Within PET-OMat-S (machine-learned potential), ordered In0.2Al0.4Ga0.4Sb (Cm) (atomic ordering with Cm symmetry) is found to have a G_Hill of 25.01 GPa, a VRH-averaged elastic modulus E of 62.94 GPa, a highest Gamma-point phonon wavenumber of the calculated cell of 294.6 1/cm, a ΔE vs. Imm2 order of -0.172 meV atom⁻¹, a Voigt-Reuss-Hill Poisson ratio ν_VRH of 0.258 and a Vickers hardness predicted by an empirical model of 3.776 GPa.

Within DFT (PBEsol), Cd7Se5Te2 (R3m) is found to have a G_Hill of 14.66 GPa, a VRH-averaged elastic modulus E of 39.92 GPa, a second-order elastic constant C11 of 71.98 GPa, a second-order elastic constant C12 of 38.18 GPa, a second-order elastic constant C13 of 33.97 GPa and a second-order elastic constant C33 of 76.76 GPa.

Within PET-OMat-S (machine-learned potential), Fe8Sn (I4/mmm) is found to have a G_Hill of 67.90 GPa, a VRH-averaged elastic modulus E of 174.7 GPa, a second-order elastic constant C11 of 281.9 GPa, a second-order elastic constant C12 of 74.40 GPa, a second-order elastic constant C13 of 104.2 GPa and a second-order elastic constant C33 of 146.4 GPa.

Hg2Ga2O5 (R3m) was studied in MACE-MPA-0+D3(BJ) (machine-learned potential), where its G_Hill equals 25.52 GPa, its VRH-averaged elastic modulus E equals 71.85 GPa, its second-order elastic constant C11 equals 159.3 GPa, its second-order elastic constant C12 equals 116.0 GPa, its second-order elastic constant C13 equals 88.04 GPa and its second-order elastic constant C33 equals 282.8 GPa.